Calculated properties

Q: What does DFT (r2SCAN) give for osmium germanide (Os<sub>3</sub>Ge) in Pm-3m (remark: doubtful)?
A: The conventional cell volume is 57.44 Å³ and the number of atoms in the cell is 4.

Q: What does r²SCAN+rVV10 give for tin molybdenum oxide (SnMo<sub>2</sub>O<sub>7</sub>) in Pnma?
A: The conventional cell volume is 467.2 Å³ and the number of atoms in the cell is 40.

Q: What does OFR2 give for L12 PuPd3 in Pm-3m (remark: not the ground state; doubtful: the cell isn't fully relaxed)?
A: The conventional cell volume (4 atoms) is 67.10 Å³.

Q: What does r²SCAN+SOC give for ordered In<sub>0.8</sub>Al<sub>0.2</sub>P in R3m?
A: The conventional cell volume (hexagonal axes, 30 atoms) is 739.1 Å³.

Task: estimate the PET-MAD-S 1.6 (machine-learned potential) result for wurtzite zinc(II) selenide in P6<sub>3</sub>mc.
Answer: conventional cell volume (4 atoms) 91.14 Å³

Q: What does PET-OMat-S (machine-learned potential) give for ordered HfGe<sub>0.5</sub>Si<sub>0.5</sub>Te in P-4m2 (remark: doubtful: it relaxed to a cell whose proportions differ from the given one's by over 8%)?
A: The conventional cell volume is 145.3 Å³ and the number of atoms in the cell is 6.

Q: What does SCAN give for rocksalt barium monoxide in Fm-3m?
A: The conventional cell volume (8 atoms) is 169.7 Å³.

Q: What does r²SCAN+rVV10 give for potassium lanthanum mercury selenide (KLaHgSe<sub>3</sub>) in R3m?
A: The conventional cell volume (hexagonal axes) is 556.0 Å³ and the number of atoms in the cell is 18.

Q: What does DFT (PBE) give for Ba<sub>2</sub>AlSbO<sub>6</sub> in Fm-3m?
A: The conventional cell volume (40 atoms) is 520.8 Å³ and the volume per atom is 13.02 Å³.

Q: What does hybrid DFT (HSE06) give for barium hafnium vanadium oxide (BaHf<sub>3</sub>V<sub>8</sub>O<sub>24</sub>) in P-1?
A: The conventional cell volume (Z = 1) is 526.7 Å³.

Task: estimate the r²SCAN+SOC result for ordered Ta<sub>0.5</sub>Nb<sub>0.5</sub>P in Cm.
Answer: conventional cell volume 253.6 Å³ and number of atoms in the cell 16

Task: estimate the DFT (r2SCAN) result for Ni7Al3 in C2/m.
Answer: conventional cell volume (20 atoms) 222.2 Å³